Computed values

ThCuNaSe3 (Cmcm, #63)
functional: r2SCAN+rVV10
formation energy per atom: -1.44 eV per atom

GaNi2AgF8 (Cmmm, #65)
functional: r2SCAN+U
formation energy per atom: -2.25 eV per atom

LiBaAlF6 (P21/c)
functional: DFT-r2SCAN
formation energy per atom: -3.88 eV per atom

InCo4Dy7Ge12 (P4/m, #83)
functional: DFT-r2SCAN
formation energy per atom: -0.69 eV per atom

CsBe6Si9P15 (Cmcm)
functional: r2SCAN+rVV10
formation energy per atom: -0.42 eV per atom

Al4PNSb2 (Amm2)
functional: PET-OMat-S (machine-learned potential)
formation energy per atom: -0.24 eV per atom

Al3RhGd2 (P6_3/mmc, #194)
functional: DFT-r2SCAN
formation energy per atom: -0.74 eV per atom

Ru3RhCo6 (P3m1)
functional: MACE-MPA-0 (machine-learned potential)
formation energy per atom: 0.12 eV per atom